r²SCAN predicts that Y5Ni2Te [I4/mcm] has an occupation n_5p per Te atom of 4.4 and a barycentre of the filled part of the Te 5p band referenced to the Fermi energy of -4.56 eV.

r²SCAN predicts that ZrCuAu [P-6m2] has an occupation n_4d per Zr atom of 3.3, a barycentre of the filled part of the Zr 4d band referenced to the Fermi energy of -2.13 eV, an occupation n_3d per Cu atom of 9.7, a barycentre of the filled part of the Cu 3d band referenced to the Fermi energy of -2.84 eV, an occupation n_5d per Au atom of 9.6 and a barycentre of the filled part of the Au 5d band referenced to the Fermi energy of -5.23 eV.

r²SCAN gives ZrIrPdCu [Pmmm] an occupation n_4d per Zr atom of 3.0, a barycentre of the filled part of the Zr 4d band referenced to the Fermi energy of -3.93 eV, an occupation n_5d per Ir atom of 8.1, a barycentre of the filled part of the Ir 5d band referenced to the Fermi energy of -3.37 eV, an occupation n_4d per Pd atom of 9.2 and a barycentre of the filled part of the Pd 4d band referenced to the Fermi energy of -4.18 eV.

r²SCAN gives Sr12Zn6In [Im-3] an occupation n_3d per Zn atom of 10, a barycentre of the filled part of the Zn 3d band referenced to the Fermi energy of -7.33 eV, an occupation n_5s per In atom of 1.7, a barycentre of the filled part of the In 5s band referenced to the Fermi energy of -4.65 eV, an occupation n_5p per In atom of 3.9 and a barycentre of the filled part of the In 5p band referenced to the Fermi energy of -0.63 eV.

r²SCAN predicts that Np3HfZr2N6 [C2/m] has an occupation n_6d per Np atom of 1.8, a barycentre of the filled part of the Np 6d band referenced to the Fermi energy of -3.68 eV, an occupation n_5f per Np atom of 4.0, a barycentre of the filled part of the Np 5f band referenced to the Fermi energy of -1.13 eV, an occupation n_5d per Hf atom of 2.2 and a barycentre of the filled part of the Hf 5d band referenced to the Fermi energy of -4.05 eV.

r²SCAN+rVV10 predicts that Rb3Ac2PuS6 [C2/m] has an occupation n_4p per Rb atom of 6.0, a band center ε_4p − E_VBM of occupied Rb states of -11.23 eV, an occupation n_6d per Ac atom of 1.7, an occupation n_5f per Ac atom of 0.5, a band center ε_5f − E_VBM of occupied Ac states of -2.96 eV and an occupation n_6d per Pu atom of 2.0.

r²SCAN+rVV10 gives C14H15F6IrO [P-1] an occupation n_5d per Ir atom of 7.4, a band center ε_5d − E_VBM of occupied Ir states of -2.78 eV, an occupation n_1s per H atom of 0.7, a band center ε_1s − E_VBM of occupied H states of -5.33 eV, an occupation n_2p per C atom of 2.7 and a band center ε_2p − E_VBM of occupied C states of -5.55 eV.

r²SCAN predicts that HoRhIn [P-62m] has an occupation n_5p per In atom of 2.1 and a barycentre of the filled part of the In 5p band referenced to the Fermi energy of -2.69 eV.

r²SCAN+U predicts that Li3CrF6 [Pna2_1] has an occupation n_3d per Cr atom of 3.9, a band center ε_3d − E_VBM of occupied Cr states of -1.97 eV, an occupation n_2p per F atom of 5.7 and a band center ε_2p − E_VBM of occupied F states of -3.58 eV.

r²SCAN+rVV10 predicts that Cs2KAg3As2 [R-3m] has an occupation n_5p per Cs atom of 6.0, a band center ε_5p − E_VBM of occupied Cs states of -8.79 eV, an occupation n_3p per K atom of 6.0, a band center ε_3p − E_VBM of occupied K states of -15.25 eV, an occupation n_4d per Ag atom of 9.8 and a band center ε_4d − E_VBM of occupied Ag states of -3.78 eV.

r²SCAN+rVV10 predicts that KTlAgBr5 [C2/c] has an occupation n_3p per K atom of 6.0, a band center ε_3p − E_VBM of occupied K states of -13.32 eV, an occupation n_6s per Tl atom of 1.2, a band center ε_6s − E_VBM of occupied Tl states of -7.05 eV, an occupation n_6p per Tl atom of 1.4 and an occupation n_4d per Ag atom of 9.9.

r²SCAN+rVV10 predicts that Ca4GeI4 [C2/m] has an occupation n_4s per Ge atom of 1.7, a band center ε_4s − E_VBM of occupied Ge states of -7.34 eV, an occupation n_4p per Ge atom of 4.6, a band center ε_4p − E_VBM of occupied Ge states of -0.85 eV, an occupation n_5p per I atom of 5.7 and a band center ε_5p − E_VBM of occupied I states of -4.44 eV.

r²SCAN predicts that SrNi3As2 [C2/m] has an occupation n_3d per Ni atom of 8.9, a barycentre of the filled part of the Ni 3d band referenced to the Fermi energy of -1.98 eV, an occupation n_4s per As atom of 1.7, a barycentre of the filled part of the As 4s band referenced to the Fermi energy of -11.94 eV, an occupation n_4p per As atom of 4.1 and a barycentre of the filled part of the As 4p band referenced to the Fermi energy of -4.17 eV.

r²SCAN gives Ti4MnIr [P4/mmm] an occupation n_3d per Ti atom of 2.9, a barycentre of the filled part of the Ti 3d band referenced to the Fermi energy of -1.50 eV, an occupation n_3d per Mn atom of 5.9, a barycentre of the filled part of the Mn 3d band referenced to the Fermi energy of -1.83 eV, an occupation n_5d per Ir atom of 8.0 and a barycentre of the filled part of the Ir 5d band referenced to the Fermi energy of -3.69 eV.

r²SCAN+rVV10 gives Ba3SrCl8 [I4/mmm] an occupation n_5p per Ba atom of 6.0, a band center ε_5p − E_VBM of occupied Ba states of -10.23 eV, an occupation n_3p per Cl atom of 5.8 and a band center ε_3p − E_VBM of occupied Cl states of -1.01 eV.

r²SCAN gives Th2Ni17-type Y2Zn17 an occupation n_4d per Y atom of 3.1, a barycentre of the filled part of the Y 4d band referenced to the Fermi energy of -2.11 eV, an occupation n_3d per Zn atom of 10 and a barycentre of the filled part of the Zn 3d band referenced to the Fermi energy of -7.79 eV.

r²SCAN predicts that DyTa7O19 [P-6c2] has an occupation n_5d per Dy atom of 1.0, a band center ε_5d − E_VBM of occupied Dy states of -2.76 eV, an occupation n_5d per Ta atom of 2.3, a band center ε_5d − E_VBM of occupied Ta states of -3.77 eV, an occupation n_2p per O atom of 4.9 and a band center ε_2p − E_VBM of occupied O states of -2.38 eV.

r²SCAN predicts that Pt13B2 [P-1] has an occupation n_5d per Pt atom of 8.9, a barycentre of the filled part of the Pt 5d band referenced to the Fermi energy of -3.40 eV, an occupation n_2p per B atom of 2.4 and a barycentre of the filled part of the B 2p band referenced to the Fermi energy of -5.83 eV.

r²SCAN gives Sc5RuAg4 [P4/mmm] an occupation n_3d per Sc atom of 1.8, a barycentre of the filled part of the Sc 3d band referenced to the Fermi energy of -1.82 eV, an occupation n_4d per Ru atom of 7.5, a barycentre of the filled part of the Ru 4d band referenced to the Fermi energy of -2.10 eV, an occupation n_4d per Ag atom of 9.7 and a barycentre of the filled part of the Ag 4d band referenced to the Fermi energy of -5.39 eV.

r²SCAN gives ZrNiIn2 [Cmcm] an occupation n_5p per In atom of 2.4 and a barycentre of the filled part of the In 5p band referenced to the Fermi energy of -3.48 eV.

r²SCAN predicts that Mn4FeGa [C2/m] has an occupation n_4p per Ga atom of 2.9 and a barycentre of the filled part of the Ga 4p band referenced to the Fermi energy of -3.58 eV.

r²SCAN predicts that Ti6InBi [Amm2] has an occupation n_6s per Bi atom of 1.6, a barycentre of the filled part of the Bi 6s band referenced to the Fermi energy of -12.16 eV, an occupation n_6p per Bi atom of 3.8 and a barycentre of the filled part of the Bi 6p band referenced to the Fermi energy of -3.93 eV.

r²SCAN predicts that ZrNi4Zn3 [Pmma] has an occupation n_4d per Zr atom of 3.5, a barycentre of the filled part of the Zr 4d band referenced to the Fermi energy of -2.84 eV, an occupation n_3d per Ni atom of 9.0, a barycentre of the filled part of the Ni 3d band referenced to the Fermi energy of -1.98 eV, an occupation n_3d per Zn atom of 10 and a barycentre of the filled part of the Zn 3d band referenced to the Fermi energy of -7.44 eV.

r²SCAN gives BaPd2S3 [P4_12_12] an occupation n_5p per Ba atom of 6.0, a band center ε_5p − E_VBM of occupied Ba states of -12.92 eV, an occupation n_4d per Pd atom of 8.9, a band center ε_4d − E_VBM of occupied Pd states of -2.69 eV, an occupation n_3p per S atom of 4.8 and a band center ε_3p − E_VBM of occupied S states of -2.85 eV.

r²SCAN predicts that Sr2GaNbO6 [C2/m] has an occupation n_4s per Ga atom of 0.5, a band center ε_4s − E_VBM of occupied Ga states of -6.09 eV, an occupation n_4p per Ga atom of 0.7, a band center ε_4p − E_VBM of occupied Ga states of -3.87 eV, an occupation n_4d per Nb atom of 2.6 and a band center ε_4d − E_VBM of occupied Nb states of -3.58 eV.

r²SCAN gives Y4CoGa [C2/c] an occupation n_4d per Y atom of 2.0, a barycentre of the filled part of the Y 4d band referenced to the Fermi energy of -1.43 eV, an occupation n_3d per Co atom of 7.9, a barycentre of the filled part of the Co 3d band referenced to the Fermi energy of -1.94 eV, an occupation n_4s per Ga atom of 1.2 and a barycentre of the filled part of the Ga 4s band referenced to the Fermi energy of -6.17 eV.

r²SCAN predicts that HoRhSn [P-62m] has an occupation n_5p per Sn atom of 2.8 and a barycentre of the filled part of the Sn 5p band referenced to the Fermi energy of -2.83 eV.

r²SCAN gives CaLa2BiO6 [R3] an occupation n_5d per La atom of 1.2, a band center ε_5d − E_VBM of occupied La states of -3.15 eV, an occupation n_4f per La atom of 0.2, a band center ε_4f − E_VBM of occupied La states of -2.32 eV, an occupation n_6s per Bi atom of 1.5 and a band center ε_6s − E_VBM of occupied Bi states of -8.70 eV.

r²SCAN gives Ag4GaAl2 [P3m1] an occupation n_3p per Al atom of 2.4 and a barycentre of the filled part of the Al 3p band referenced to the Fermi energy of -4.11 eV.

r²SCAN gives Pd3AuZn4 [P4/mmm] an occupation n_4d per Pd atom of 9.6, a barycentre of the filled part of the Pd 4d band referenced to the Fermi energy of -3.39 eV, an occupation n_5d per Au atom of 9.8, a barycentre of the filled part of the Au 5d band referenced to the Fermi energy of -5.15 eV, an occupation n_3d per Zn atom of 10 and a barycentre of the filled part of the Zn 3d band referenced to the Fermi energy of -7.63 eV.

r²SCAN predicts that Ti4Au2Zn5 [P2/m] has an occupation n_3d per Ti atom of 3.1, a barycentre of the filled part of the Ti 3d band referenced to the Fermi energy of -1.52 eV, an occupation n_5d per Au atom of 9.6, a barycentre of the filled part of the Au 5d band referenced to the Fermi energy of -5.46 eV, an occupation n_3d per Zn atom of 10 and a barycentre of the filled part of the Zn 3d band referenced to the Fermi energy of -7.37 eV.

r²SCAN+rVV10 predicts that C2H2N4O12 [P21/c] has an occupation n_2p per C atom of 2.3, a band center ε_2p − E_VBM of occupied C states of -5.86 eV, an occupation n_1s per H atom of 0.7, a band center ε_1s − E_VBM of occupied H states of -5.08 eV, an occupation n_2p per N atom of 2.0 and a band center ε_2p − E_VBM of occupied N states of -7.45 eV.